Simulation summary

Calculations on Ta4FePt (P4/mcc) with r²SCAN yield a magnetic moment at the Ta site of -0.08 μB, a magnetic moment at the Fe site of 1.38 μB and a magnetic moment at the Pt site of -0.03 μB. With r2SCAN+U, averaged at 300 K, we obtain for Sr2CoSbO6 (P-1) an avg. mh* of 1.48 m₀. Calculations on Na2MgB4N4H20 (I4_1/a) with r²SCAN yield a Pugh's ductility index (B/G) of 2.61, a P-wave velocity VP of 4.72 km/s, a vt of 2.38 km/s, an average acoustic velocity of 2.66 km/s, a Debye temperature of 386 K and a κph,min of 1.2 W m-1 K-1. With r2SCAN+rVV10, we obtain for K2UBr6 (P-31m) a dNN(U–Br) of 2.79 Å and a dNN(K–Br) of 3.26 Å. With rev-vdW-DF2, we obtain for TaTi2N3 (P31m) a density of states N(E) averaged over approximately EF ± 0.4 eV of 0.695 states/eV per atom. Calculations on a La2Ru2Ga3(010) slab (P-1) (La-terminated, with Ga beneath) with r²SCAN yield an outward displacement of the outermost La atoms relative to the slab centre of -0.27 Å. Calculations on V3Rh2Pt (Imma) with r²SCAN yield a maximum ρλ over the transport axes of 14.4 ×10⁻¹⁶ Ω m² and a spin polarisation of the current of -2 %. Calculations on Y8Bi3Te4Se (R-3m) with r2SCAN+rVV10 yield a ⟨q_Bader⟩(Y) of 1.67 e, a ⟨q_Bader⟩(Bi) of -1.79 e, a ⟨q_Bader⟩(Te) of -1.56 e and a ⟨q_Bader⟩(Se) of -1.74 e. With r²SCAN, we obtain for Ag2LiAsSe4 (I-4) a formation enthalpy of -0.35 eV/atom. Calculations on Ca16Mg12Al (Cm) with r²SCAN yield a N(EF) of 0.78 per eV per atom. Calculations on Fr2EuP2O7 (C2/c) with r²SCAN yield a dNN(P–O) of 1.52 Å, a dNN(Eu–O) of 2.50 Å and a dNN(Fr–O) of 3.12 Å. Calculations on BaMg4Ge2 (P4_2/mnm) with r²SCAN yield a ⟨q_Bader⟩(Ba) of 1.19 e, a ⟨q_Bader⟩(Mg) of 1.13 e and a ⟨q_Bader⟩(Ge) of -2.85 e.